Calculations on orthorhombic LaNi12B6 (space group Cmc21) with r²SCAN+D4 yield a unit cell volume of 763.8 Å³, a number of atoms in the cell of 76 and a volume per atom of 10.05 Å³.
Calculations on trigonal NaLa12Ag3Ge4S28 (space group P3) with r²SCANh yield a unit cell volume (48 atoms) of 1113 Å³.